Pt3Zn (Fmmm); r²SCAN+SOC; unit-cell volume (Z = 4): 237.9 Å³
Mg4Se3S (P-43m); PET-OMat-S (machine-learned potential); unit-cell volume (8 atoms): 207.6 Å³; volume per atom: 25.95 Å³
Hg4CdMgTe6 (P3m1); GGA-PBEsol; unit-cell volume (Z = 1): 411.3 Å³
Al2NP (P3m1); GGA-PBE; unit-cell volume (Z = 1): 60.99 Å³
Pb3Se4 (R-3m); r²SCAN+rVV10; unit-cell volume (hexagonal axes, Z = 3): 590.9 Å³
RhAuF4 (Cmmm); optB88-vdW (remark: doubtful: it relaxed to a cell whose proportions differ from the given one's by over 8%); unit-cell volume (Z = 2): 181.0 Å³
Ag2GeSeTe (P21/m); GGA-PBEsol; unit-cell volume (Z = 2): 229.4 Å³
SnGe (Cm); optB86b-vdW; unit-cell volume: 224.6 Å³; number of atoms in the cell: 8; volume per atom: 28.08 Å³
titanium(IV) oxide (P3221); r²SCAN; unit-cell volume (9 atoms): 177.1 Å³
CsK2I2Br (Immm); GGA-PBEsol; unit-cell volume (Z = 2): 530.3 Å³
Heusler AlNi2Sc; LDA; unit-cell volume: 206.9 Å³; number of atoms in the cell: 16
barium hexafluorostannate (Cmme); r²SCAN+D3(BJ); unit-cell volume: 465.2 Å³; number of formula units Z: 4; volume per atom: 14.54 Å³
VCaO3 (R-3c); MACE-MPA-0 (machine-learned potential); unit-cell volume (hexagonal axes, Z = 6): 339.8 Å³; volume per atom: 11.33 Å³
zinc-blende GaAs (F-43m); r²SCAN; unit-cell volume (Z = 4): 182.3 Å³
Mn12Tb2P7 (P-6); r²SCAN; unit-cell volume: 297.4 Å³; number of atoms in the cell: 21
CaBeI4 (P21/c); r²SCAN+rVV10; unit-cell volume (24 atoms): 886.1 Å³